DFT results

Within r2SCAN, Be4Zr3 (Immm, No. 71) (remark: the magnetic order is undecided) is found to have a magnetic moment of 1.25 μB/formula unit.

SrTl2 (P63/mmc) was studied in PBE, where its total spin moment per formula unit equals 0.00 μB.